PaAcS<sub>4</sub> (P4/mmm); r2SCAN+rVV10; phonon entropy S<sub>ph</sub>(50 K) 24.0 J/(mol K); phonon entropy S<sub>ph</sub>(100 K) 69.0 J/(mol K); phonon entropy S<sub>ph</sub>(200 K) 145.8 J/(mol K); phonon entropy S<sub>ph</sub>(298 K) 199.2 J/(mol K); phonon entropy S<sub>ph</sub>(600 K) 300.0 J/(mol K); phonon entropy S<sub>ph</sub>(1000 K) 375.6 J/(mol K)